First-principles data

When Pr2Sm2O4Se3 [Amm2] is calculated with r2SCAN (remark: 4f levels left out), the E above hull is 0.0 meV/atom and the volumetric mass density is 6.69 g/cm3.
When monoclinic USn2S5 [C2/c] is calculated with r2SCAN+rVV10, the E above hull is 183 meV/atom, the E_coh per atom is 4.36 eV per atom, the volumetric mass density is 5.08 g/cm3 and the heat of formation with spin-orbit effects included is -0.833 eV per atom.
When monoclinic NaTlW2O8 [P2/c] is calculated with r2SCAN, the E above hull is 0.0 meV/atom, the E_coh per atom is 5.52 eV per atom, the volumetric mass density is 7.86 g/cm3 and the heat of formation with spin-orbit effects included is -2.014 eV per atom.
When tetragonal AgIn2AsSe2 [I-4m2] is calculated with r2SCAN+rVV10, the E above hull is 15 meV/atom, the E_coh per atom is 3.26 eV per atom and the volumetric mass density is 5.68 g/cm3.
We ran r2SCAN+U on monoclinic Ba2NpTaO6 [C2/m] and found that its E above hull is 0.0 meV/atom and its volumetric mass density is 8.24 g/cm3.
We ran r2SCAN+U on Cs2Cu3ZrF12 [R-3m] and found that its E above hull is 5 meV/atom and its volumetric mass density is 4.26 g/cm3.
When rhombohedral Na4Er3InO8 [R-3m] is calculated with r2SCAN, the E above hull is 23 meV/atom and the volumetric mass density is 6.61 g/cm3.
We ran r2SCAN on hexagonal LuTa7O19 [P-6c2] and found that its E above hull is 5 meV/atom, its E_coh per atom is 7.40 eV per atom, its volumetric mass density is 8.75 g/cm3 and its heat of formation with spin-orbit effects included is -3.176 eV per atom.
When orthorhombic BaThS3 [Pnma] is calculated with r2SCAN+rVV10, the E above hull is 25 meV/atom, the E_coh per atom is 5.96 eV per atom, the volumetric mass density is 5.70 g/cm3 and the heat of formation with spin-orbit effects included is -2.402 eV per atom.
When orthorhombic PbSnS2 [Pmc21] is calculated with r2SCAN+rVV10, the E above hull is 0.0 meV/atom, the E_coh per atom is 3.78 eV per atom, the volumetric mass density is 6.42 g/cm3 and the heat of formation with spin-orbit effects included is -0.538 eV per atom. When PbSnS2 (teallite, Pnma) is measured, the density is 6.501 g/cm³.
When triclinic C7H12INO [P-1] is calculated with r2SCAN+rVV10, the E above hull is 152 meV/atom, the E_coh per atom is 4.36 eV per atom, the volumetric mass density is 2.08 g/cm3 and the heat of formation with spin-orbit effects included is -0.217 eV per atom.
We ran r2SCAN on monoclinic TlSr2NbO6 [P21/c] and found that its E above hull is 0.0 meV/atom, its E_coh per atom is 5.52 eV per atom, its volumetric mass density is 6.75 g/cm3 and its heat of formation with spin-orbit effects included is -2.592 eV per atom.
When monoclinic KIrCl4 [C2/c] is calculated with r2SCAN+rVV10, the E above hull is 64 meV/atom, the E_coh per atom is 3.53 eV per atom, the volumetric mass density is 3.60 g/cm3 and the heat of formation with spin-orbit effects included is -1.239 eV per atom.
When orthorhombic NpZrO3 [Pmc21] is calculated with r2SCAN+U, the E above hull is 83 meV/atom and the volumetric mass density is 9.30 g/cm3.
When monoclinic LiSrInAs2 [C2/m] is calculated with r2SCAN+rVV10, the E above hull is 81 meV/atom, the E_coh per atom is 3.33 eV per atom and the volumetric mass density is 4.61 g/cm3.
When C8H6N2S6 [P21/c] is calculated with r2SCAN+rVV10, the E above hull is 220 meV/atom, the E_coh per atom is 4.65 eV per atom and the volumetric mass density is 1.84 g/cm3.
We ran r2SCAN+U on rhombohedral ScPuO4 [R-3m] and found that its E above hull is 57 meV/atom and its volumetric mass density is 8.39 g/cm3.
We ran r2SCAN+rVV10 on rhombohedral AgNbBr6 [R-3] and found that its E above hull is 16 meV/atom, its E_coh per atom is 3.20 eV per atom and its volumetric mass density is 5.04 g/cm3.
We ran r2SCAN+rVV10 on monoclinic C11H19NO8 [P21] and found that its E above hull is 199 meV/atom, its E_coh per atom is 4.52 eV per atom and its volumetric mass density is 1.52 g/cm3.
We ran r2SCAN+rVV10 on rhombohedral Tl3TaSeS3 [R3m] and found that its E above hull is 0.0 meV/atom, its E_coh per atom is 4.18 eV per atom, its volumetric mass density is 7.02 g/cm3 and its heat of formation with spin-orbit effects included is -0.706 eV per atom.
We ran r2SCAN on π-GdBO3 [C2/c] and found that its E above hull is 0.0 meV/atom, its E_coh per atom is 7.06 eV per atom and its volumetric mass density is 6.34 g/cm3.
When cubic Fr2RbCmF6 [Fm-3m] is calculated with r2SCAN, the E above hull is 13 meV/atom, the volumetric mass density is 6.15 g/cm3, the net magnetic moment is 7 μB per formula unit and the heat of formation with spin-orbit effects included is -3.397 eV per atom.
We ran r2SCAN+U on rhombohedral Ba2CeFe2O6 [R-3m] and found that its E above hull is 80 meV/atom and its volumetric mass density is 5.49 g/cm3.
We ran r2SCAN on NaHS3 [P21] and found that its E above hull is 39 meV/atom, its E_coh per atom is 2.90 eV per atom and its volumetric mass density is 2.02 g/cm3.
We ran r2SCAN+U on nordgauite (MnAl2(PO4)2F2·5H2O) and found that its E above hull is 0.0 meV/atom and its volumetric mass density is 2.51 g/cm3.
When C7H9NO3 [P212121] is calculated with r2SCAN+rVV10, the E above hull is 371 meV/atom, the E_coh per atom is 4.60 eV per atom and the volumetric mass density is 1.49 g/cm3.
When monoclinic Rb2La2PuO6 [C2/m] is calculated with r2SCAN+U, the E above hull is 49 meV/atom and the volumetric mass density is 5.70 g/cm3.
When monoclinic RbLa2NbO6 [C2/m] is calculated with r2SCAN, the E above hull is 0.0 meV/atom, the E_coh per atom is 6.48 eV per atom and the volumetric mass density is 5.66 g/cm3.
When triclinic C6H8FeN4O3 [P-1] is calculated with r2SCAN+rVV10, the E above hull is 391 meV/atom, the E_coh per atom is 4.60 eV per atom and the volumetric mass density is 1.83 g/cm3.
We ran r2SCAN+rVV10 on Na2CaNpBr8 [P2/m] and found that its E above hull is 44 meV/atom, its E_coh per atom is 3.58 eV per atom, its volumetric mass density is 4.15 g/cm3 and its heat of formation with spin-orbit effects included is -1.819 eV per atom.
When triclinic CuC2S2O6F6 [P-1] is calculated with r2SCAN+rVV10, the E above hull is 128 meV/atom, the E_coh per atom is 4.30 eV per atom and the volumetric mass density is 2.89 g/cm3.
When trigonal NaMnAlF6 [P-31c] is calculated with r2SCAN+U, the E above hull is 18 meV/atom and the volumetric mass density is 3.48 g/cm3.